First-principles data

We ran DFT (r2SCAN) on Cd2ZnTeO6 (R3) and found that its electron eff. mass (ab plane) is 0.22 m0 and its electron effective mass along c is 0.23 m0.
We ran r2SCAN+rVV10 on Ba3Al2P4 (C2/c) (at 600 K) and found that its lattice heat conductivity is 1.1 W/(m K), its lattice contribution to thermal conductivity in the isotopically pure limit is 1.1 W/(m K), its lattice thermal conductivity κL for 100 nm grains is 0.83 W/(m K), its phononic thermal diffusivity is 0.73 mm²/s, its constant-volume heat capacity is 1.46 MJ/(m³ K) and its heat-capacity-weighted anharmonic phonon linewidth as a percentage of frequency is 4.2.
We ran DFT (r2SCAN) on the (010) surface of calcium lead uranium oxide CaPb2UO6 (#14) (terminated by O over O) and found that its calculated surface gap is 1.91 eV.
When the strontium calcium ruthenium oxide SrCaRu2O8 (#164) is calculated with DFT (r2SCAN), the E(VB) − E(VB−1) in the spin channel of the valence-band maximum is 0.00 eV.
We ran HSE06 + SOC on free carriers (electrons) in Cd(C2H6OS)2(SCN)2 (#2) and found that its Seebeck coefficient S at T = 300 K and doping concentration 1e+18 cm⁻³ is -680 uV/K, its Seebeck coefficient S at T = 300 K and doping concentration 1e+19 cm⁻³ is -482 uV/K, its Seebeck coefficient S at T = 300 K and doping concentration 1e+20 cm⁻³ is -286 uV/K and its Seebeck coefficient S at T = 300 K and doping concentration 1e+21 cm⁻³ is -103 uV/K.
We ran DFT (r2SCAN) on Ca2Ni5Zn12 intermetallic (#166) and found that its Ni 3d PDOS per atom integrated over occupied states is 9.1, its EF-referenced center of mass of the occupied Ni 3d partial DOS is -1.70 eV, its Zn 3d PDOS per atom integrated over occupied states is 10 and its EF-referenced center of mass of the occupied Zn 3d partial DOS is -7.55 eV.
When NaTiP2O7 (P21/c) is calculated with hybrid DFT (HSE06), the magnitude of the largest Ti magnetic moment within atomic spheres is 0.70 Bohr magnetons.
When the calcium yttrium copper selenide CaYCuSe3 (#63) is calculated with vdW-DF-cx, the me* is 0.78 m0.